First-principles data

amorphous titanium zirconium yttrium lutetium oxide (Ti0.38Zr0.28Y0.21Lu0.13O1.83)
functional: r2SCAN+rVV10
remark: a learned potential made the glass
Cahill minimum lattice thermal conductivity at 300 K: 1.1 W/m-K
Cahill–Pohl κ_min in the high-temperature limit: 1.2 W/m-K
longitudinal acoustic velocity: 5.85 km s⁻¹
transverse sound velocity vt: 2.98 km s⁻¹

LaCuAg3Si2 (Amm2, orthorhombic), (001)-plane biaxial strain: +1.5%
functional: DFT (PBEsol)
calculated bandgap: 0.00 eV

CaAgF3 (Pnma, orthorhombic)
functional: r2SCAN + SOC
spin splitting of the valence band: 0.00 meV
coefficient α of the SOC-induced valence-band spin splitting: 0.00 eV Å
spin splitting ΔCB: 0.00 meV
conduction-band spin-splitting coefficient α: 0.00 eV Å

C4H16N10O6Se (P-1)
functional: r2SCAN+rVV10
effective mass mn* for electrons 7° away from the a axis: 0.93 m₀
me* at 2° from b: 1.2 m₀
me* at 5° from the ab-plane normal: 6.5 m₀

Ca6MgAl (I4/mmm)
functional: DFT (r2SCAN)
interband part of Im ε(ω) at a photon energy of 3 eV: 4.7
interband part of Im ε(ω) at a photon energy of 5 eV: 2.4

Al17O21N3 (P1, triclinic), Al-on-N antisite defect (Al_N), under growth conditions most conducive to the defect, on the 1a site at (0.48, 0.24, 0.51)
functional: r2SCAN with HSE06 band edges
formation energy at the VBM for charge state +1: 3.95 eV
formation energy at the VBM for charge state 0: 8.50 eV
formation energy at the VBM for charge state -1: 13.72 eV
formation energy at the VBM for charge state -2: 19.16 eV

Ti2VIr (P4/mmm, tetragonal)
functional: DFT (r2SCAN)
ΔEf: -0.59 eV/atom

Tl2HgGeTe4 (I-42m, tetragonal)
functional: r2SCAN+rVV10
Tl phonon band center: 38 cm⁻¹
Hg phonon band center: 57 cm⁻¹
Ge phonon band center: 173 cm⁻¹
Te phonon band center: 90 cm⁻¹

Sr2CaPd3Bi4 (P-4m2)
functional: r2SCAN+rVV10
L* value: 66
colour parameter a*: 2
b* coordinate in CIELAB colour space: -3
C*: 4

Ta3NbCo4Ge4 (P-43m, cubic), ε_[110] = +1%, uniaxial
functional: HSE12
min. optical phonon freq. at Γ (imag. as negative): 119.4 cm⁻¹

AgNCO (R-3, rhombohedral), B substitutional on N (B_N), 1 out of 12
functional: hybrid DFT (HSE06)
a: 16.09 Å
lattice constant c: 5.803 Å
doped-site bond distance d_avg, averaged over the 2 nearest neighbours: 1.348 Å
relative change in volume per atom: 0.606 %

Li3Rh2Ga3 (R3m)
functional: DFT (r2SCAN)
⟨q_Bader⟩(Li): 0.84 e
⟨q_Bader⟩(Rh): -1.29 e
⟨q_Bader⟩(Ga): 0.02 e